First-principles data

| Crystal | Space group | System | Method | Remark | Effective mass enhancement |
|---|---|---|---|---|---|
| HfCoCuAl | Pmm2 | on the lattice of TiCoCuAl | PBEsol+DMFT | doubtful: differences from other cells or methods may come from unequal k-meshes, smearings or other settings | 1.195 |